Simulation summary

According to DFT (r2SCAN), ordered W<sub>0.25</sub>Mo<sub>0.75</sub>Fe<sub>2</sub> (#160) has a tungsten 5d density of states at the Fermi energy per eV per tungsten atom of 1.09, a molybdenum 4d density of states at the Fermi energy per eV per molybdenum atom of 1.35 and an iron 3d density of states at the Fermi energy per eV per iron atom of 0.73.
According to hybrid DFT (HSE06), Sc on Hf's site next to Ti on Hf's site in monoclinic HfO2 (P21/c) (remark: the host may rearrange around Sc_Hf–Ti_Hf(+1)) has a (2+/+) defect level above the top of the valence band of 0.19 eV, a (2+/+) defect level below the bottom of the conduction band of 5.50 eV, a (+/0) defect level above the top of the valence band of 0.33 eV and a (+/0) defect level below the bottom of the conduction band of 5.35 eV.